DFT results

amorphous Si₀.₅₃Ca₀.₂₃B₀.₁₆Y₀.₀₈O₀.₈₄₂N₀.₅₃₈
functional: r2SCAN+rVV10
remark: a learned potential made the glass
harmonic vibrational heat capacity per unit mass at 100 K: 0.248 J/g·K
harmonic vibrational heat capacity per unit mass at 150 K: 0.390 J/g·K
harmonic vibrational heat capacity per unit mass at 200 K: 0.507 J/g·K
harmonic vibrational heat capacity per unit mass at 250 K: 0.605 J/g·K
harmonic vibrational heat capacity per unit mass at 300 K: 0.685 J/g·K
harmonic vibrational heat capacity per unit mass at 400 K: 0.803 J/g·K